- amorphous Zr₀.₉Ta₀.₁O₂.₀₅ gate dielectric on AlGaAs₂: r2SCAN with hybrid band edges (remark: a learned potential made the glass; this method failed its lab check) electron barrier 0.723 eV, hole barrier 2.984 eV
- 3C-SiC(110)/Au₂Bi interface: r2SCAN with HSE06 band edges (remark: this method failed its lab check) electron barrier 0.44 eV, hole barrier 1.78 eV
- CdSe(101̄0)/Dy interface: r2SCAN with HSE06 band edges (remark: this method failed a lab check: a barrier's change between two contacts on one III–V crystal; this method failed a lab check: a barrier's change between two nitrides or other such compounds on Si or Ge; 4f levels left out) electron barrier -0.52 eV, hole barrier 1.94 eV
- MgAg on Si(001): r2SCAN with HSE06 band edges (remark: this method failed its lab check) electron barrier 0.39 eV, hole barrier 0.73 eV
- Fd-3m LaPt2(110) on Pnma CaZrO3(100): r2SCAN+rVV10 with HSE06 band edges (remark: this method failed a lab check: a barrier's change between two metals on one substrate) electron barrier 1.18 eV, hole barrier 4.45 eV
- Ti(0001)/CaF₂(111): r2SCAN+rVV10 with HSE06 band edges (remark: this method failed a lab check: a barrier's change between two metals on one substrate) electron barrier 2.14 eV, hole barrier 7.36 eV
- Nb₂AlC(0001)/Ga₂AsP(112) [zincblende (110)]: r2SCAN+rVV10 with HSE06 band edges (remark: this method failed a lab check: a barrier's change between two metals on one substrate) electron barrier 0.848 eV, hole barrier 0.912 eV
- Gd3Si5 on GaSb(001): r2SCAN with HSE06 band edges (remark: this method failed a lab check: a barrier's change between two contacts on one III–V crystal; this method failed a lab check: a barrier's change between two nitrides or other such compounds on Si or Ge; 4f levels left out) electron barrier 0.253 eV, hole barrier 0.284 eV